First-principles data

Calculations on triclinic ordered TiGe0.125Si0.875 in #2 (at 600 K) with r2SCAN (remark: metallic, and in good metals electrons carry most of the heat; the lattice part leaves out scattering by electrons, so may be too high) yield a lattice heat conductivity of 7.9 W/m-K, an isotopically pure lattice thermal conductivity of 8.1 W/m-K, a κ_lat (grain size 100 nm) of 5.6 W/m-K, a lattice component of thermal diffusivity of 3.0 mm²/s, a CV per unit volume of 2.67 MJ/(m³ K) and a Cv-weighted anharmonic phonon linewidth as % of frequency of 0.95.
With r2SCAN+rVV10, we obtain for monoclinic TaSe3 (tantalum triselenide) in #11 (at 300 K) (remark: metallic, and in good metals electrons carry most of the heat; the lattice part leaves out scattering by electrons, so may be too high) a lattice heat conductivity of 4.0 W/m-K, an isotopically pure lattice thermal conductivity of 4.1 W/m-K, a κ_lat (grain size 100 nm) of 2.4 W/m-K, a lattice component of thermal diffusivity of 2.2 mm²/s, a CV per unit volume of 1.81 MJ/(m³ K) and a Cv-weighted anharmonic phonon linewidth as % of frequency of 1.0.
Calculations on KNdTe4 in P4/nbm (at 300 K) with r2SCAN+rVV10 yield a lattice heat conductivity of 1.3 W/m-K, an isotopically pure lattice thermal conductivity of 1.4 W/m-K, a κ_lat (grain size 100 nm) of 1.0 W/m-K, a lattice component of thermal diffusivity of 1.2 mm²/s, a CV per unit volume of 1.17 MJ/(m³ K) and a Cv-weighted anharmonic phonon linewidth as % of frequency of 2.4.
Calculations on rhombohedral MgS (magnesium sulfide) in #160 (at 300 K) with r2SCAN yield a lattice heat conductivity of 32 W/m-K, an isotopically pure lattice thermal conductivity of 34 W/m-K, a κ_lat (grain size 100 nm) of 17 W/m-K, a lattice component of thermal diffusivity of 20 mm²/s, a CV per unit volume of 1.60 MJ/(m³ K) and a Cv-weighted anharmonic phonon linewidth as % of frequency of 0.63.
Calculations on tetragonal LiZnPS4 (lithium zinc thiophosphate) in #82 (at 300 K) with r2SCAN yield a lattice heat conductivity of 5.0 W/m-K, an isotopically pure lattice thermal conductivity of 5.1 W/m-K, a κ_lat (grain size 100 nm) of 2.9 W/m-K, a lattice component of thermal diffusivity of 3.1 mm²/s, a CV per unit volume of 1.64 MJ/(m³ K) and a Cv-weighted anharmonic phonon linewidth as % of frequency of 1.9.
Calculations on LuSBr in Pmmn (at 600 K) with r2SCAN+rVV10 yield a lattice thermal conductivity along the a axis of 3.0 W/m-K, a lattice thermal conductivity along the b axis of 2.6 W/m-K and a lattice thermal conductivity along the c axis of 0.33 W/m-K.
Calculations on CsTbCdSe3 in Cmcm (at 300 K) with r2SCAN+rVV10 yield a lattice thermal conductivity along the a axis of 2.0 W/m-K, a lattice thermal conductivity along the b axis of 0.60 W/m-K and a lattice thermal conductivity along the c axis of 1.4 W/m-K.
Calculations on rhombohedral LaInPO in #166 (at 600 K) with r2SCAN yield a lattice heat conductivity of 4.2 W/m-K, an isotopically pure lattice thermal conductivity of 4.2 W/m-K, a κ_lat (grain size 100 nm) of 2.7 W/m-K, a lattice component of thermal diffusivity of 2.3 mm²/s, a CV per unit volume of 1.83 MJ/(m³ K) and a Cv-weighted anharmonic phonon linewidth as % of frequency of 3.7.